DFT results

Formula & Space group & Method & Result \\
\hline
tetragonal Ti$_3$Sn & #139 & DFT-r2SCAN & field gradient Vzz (Sn) 2.13 ×10²¹ V/m²; field gradient's asymmetry (Sn) 0.20 \\
MoRu3 & P-6m2 & DFT-r2SCAN & field gradient Vzz (Mo) -1.83 ×10²¹ V/m²; field gradient's asymmetry (Mo) 0.00; quadrupole coupling size (Mo) 0.972 MHz; highest NQR line (Mo) 0.292 MHz \\